LDA predicts that Sn2GeTeSe3 (P1) (P1 ordered phase, 42% dissimilar pairs) (remark: doubtful: it includes the strain energy of another functional's geometry) has an energy relative to the Cm order of 3.311 meV/atom.